According to r2SCAN, TiFe3 in Fm-3m has a cell volume (16 atoms) of 198.9 Å³.
According to PBE, BaPtSi (barium platinum silicide) in P2_13, #198 has a cell volume of 303.8 Å³, a number of formula units Z of 4 and a volume per atom of 25.32 Å³.
According to PET-OMat-S (machine-learned potential), ZnAlSbTe in R3m, #160 has a cell volume (hexagonal axes) of 358.8 Å³ and a number of formula units Z of 3.
According to optB88-vdW, ordered Ag2Te0.5Se0.5 in P4mm, #99 has a cell volume of 156.3 Å³, a number of atoms in the cell of 6 and a volume per atom of 26.05 Å³.